Simulation summary

Within HSE06, NiRh<sub>2</sub> [I4/mmm, No. 139] is found to have a cell volume of 75.42 Å³ and a number of formula units Z of 2.

Sn<sub>2</sub>SSe [Pmn2<sub>1</sub>, No. 31] was studied in rev-vdW-DF2, where its cell volume equals 209.1 Å³, its number of formula units Z equals 2 and its volume per atom equals 26.14 Å³.

Within PBEsol, Sc<sub>3</sub>Cu<sub>2</sub>Zn [P4/mmm, No. 123] is found to have a cell volume of 102.1 Å³ and a number of atoms in the cell of 6.

NbRu<sub>11</sub> [R32, No. 155] was studied in PET-MAD-S 1.6 (machine-learned potential), where its cell volume (hexagonal axes) equals 499.4 Å³ and its number of atoms in the cell equals 36.

Within optPBE-vdW, B<sub>4</sub>P<sub>2</sub>AsSb [P3m1, No. 156] is found to have a cell volume of 112.8 Å³ and a number of formula units Z of 1.

Within rSCAN, Fe<sub>3</sub>In [Pm-3m, No. 221] is found to have a cell volume (Z = 1) of 55.11 Å³.

Within vdW-DF3-opt1, ordered SrTe<sub>0.75</sub>S<sub>0.25</sub> [Pm-3m, No. 221] is found to have a cell volume of 270.4 Å³ and a number of atoms in the cell of 8.

CuGa2S3Br [Cm] was studied in PET-MAD-S 1.6 (machine-learned potential), where its cell volume equals 302.8 Å³ and its number of atoms in the cell equals 14.

PtPdSi<sub>2</sub> [Pmn2<sub>1</sub>, No. 31] was studied in r2SCAN, where its cell volume equals 119.6 Å³, its number of atoms in the cell equals 8 and its volume per atom equals 14.95 Å³.

ordered Zr<sub>0.5</sub>Ti<sub>0.5</sub>O<sub>2</sub> [I4<sub>1</sub>md, No. 109] was studied in PET-OMAD-S+D3(BJ) (machine-learned potential), where its cell volume (24 atoms) equals 271.7 Å³ and its volume per atom equals 11.32 Å³.

Within PBE, NiPt3Pd2Au2 [Fmm2] is found to have a cell volume (32 atoms) of 501.2 Å³.

Ta<sub>2</sub>Ru<sub>3</sub> [Fmmm, No. 69] was studied in r2SCAN, where its cell volume (Z = 4) equals 312.3 Å³.

Within r2SCAN+U+rVV10, VReCl<sub>6</sub> [P-31c, No. 163] is found to have a cell volume of 365.1 Å³ and a number of formula units Z of 2.

MgZnHfO<sub>4</sub> [Imma, No. 74] was studied in r2SCAN, where its cell volume equals 325.4 Å³, its number of atoms in the cell equals 28 and its volume per atom equals 11.62 Å³.

NaYRuH<sub>6</sub> [F-43m, No. 216] was studied in r2SCAN, where its cell volume equals 342.4 Å³ and its number of atoms in the cell equals 36.

Within r2SCAN, BaHf2O6Sr [P4/mmm, No. 123] is found to have a cell volume of 141.3 Å³, a number of formula units Z of 1 and a volume per atom of 14.13 Å³.

HfZrO4 [I41/a] was studied in MACE-MPA-0+D3(BJ) (machine-learned potential), where its cell volume equals 271.5 Å³ and its number of atoms in the cell equals 24.

Within PBEsol, AlPt<sub>5</sub>P [P4/mmm, No. 123] is found to have a cell volume of 103.4 Å³ and a number of atoms in the cell of 7.

Within r2SCAN+rVV10, BaSbF<sub>5</sub> [Pbcm, No. 57] is found to have a cell volume (28 atoms) of 474.6 Å³ and a volume per atom of 16.95 Å³.

Ba2CuSi3 [Fmmm] was studied in r2SCAN+rVV10, where its cell volume equals 1198 Å³, its number of atoms in the cell equals 48 and its volume per atom equals 24.95 Å³.

Within PBEsol, CeCuOTe [P4/nmm, No. 129] is found to have a cell volume of 149.8 Å³ and a number of atoms in the cell of 8.

InGaP2 [P3m1] was studied in LDA, where its cell volume (4 atoms) equals 89.01 Å³.

Within r2SCAN, KScO<sub>2</sub> [R-3m, No. 166] is found to have a cell volume (hexagonal axes, Z = 3) of 164.5 Å³.

Within r2SCAN, Ta<sub>3</sub>Mo<sub>8</sub> [C2/m, No. 12] is found to have a cell volume of 356.2 Å³ and a number of formula units Z of 2.